Formula  Space group  Theory  Main component Vzz of the EFG tensor at Tl [×10²¹ V/m²]  Electric field gradient asymmetry η at the thallium nucleus
La4Cd3Tl intermetallic  R-3m, #166  r2SCAN meta-GGA  -1.35  0.00